Computed values

When CdKGeAs₂ (#2) is calculated with DD-RSH-CAM with spin-orbit coupling, the calculated band gap E_g is 1.47 eV.
When HgPbCaO₄ (#10) is calculated with hybrid DFT (HSE06), the calculated band gap E_g is 1.41 eV.